Simulation summary

PBE+U run on CsNiGaF₆ (Imma, orthorhombic) finished: unit cell volume = 567.0 Å³, number of formula units Z = 4
PBEsol run on Nb₂Ag (C2/m, monoclinic) finished: unit cell volume (6 atoms) = 102.6 Å³, volume per atom = 17.10 Å³
PBE run on GaSe (P6₃/mmc, hexagonal) finished: unit cell volume = 85.68 Å³, number of formula units Z = 2
optB88-vdW run on ReWSe3Te (P3m1) finished: unit cell volume (6 atoms) = 133.7 Å³, volume per atom = 22.29 Å³
r2SCAN run on Cr3Al4In4 (Cm) (remark: not the ground state) finished: unit cell volume (22 atoms) = 398.8 Å³
r²SCAN+SOC run on tetragonal InTe finished: unit cell volume (Z = 8) = 533.1 Å³
r2SCAN run on Hf₅Al₆C₉ (P3̄m1, trigonal) finished: unit cell volume = 236.2 Å³, number of atoms in the cell = 20, volume per atom = 11.81 Å³
MACE-MPA-0 (machine-learned potential) run on LaO (Fm-3m) finished: unit cell volume (Z = 4) = 132.7 Å³
r2SCAN run on BaY₂O₄ (Cmcm, orthorhombic) finished: unit cell volume (Z = 4) = 442.4 Å³
r²SCAN+rVV10 run on Cs₃Ac₃USe₈ (R3̄m, rhombohedral) finished: unit cell volume (hexagonal axes) = 1778 Å³, number of formula units Z = 3
r2SCAN run on Y2Zr3Zn2 (R3m) finished: unit cell volume (hexagonal axes, 21 atoms) = 480.3 Å³
PBEsol run on Rb4Zn2PbSn (Amm2) finished: unit cell volume (16 atoms) = 616.0 Å³, volume per atom = 38.50 Å³
PET-OMAD-S (machine-learned potential) run on ordered CuInSi₀.₅Ge₀.₅Se₄ (C2, monoclinic) finished: unit cell volume (28 atoms) = 690.8 Å³
LDA run on MoP (P-6m2) finished: unit cell volume (Z = 1) = 27.95 Å³
PBEsol run on α-quartz SiO₂ (P3₂21, trigonal) finished: unit cell volume = 116.1 Å³, number of formula units Z = 3
r2SCAN run on Zr₃MoN₅ (Cm, monoclinic) finished: unit cell volume = 421.9 Å³, number of atoms in the cell = 36, volume per atom = 11.72 Å³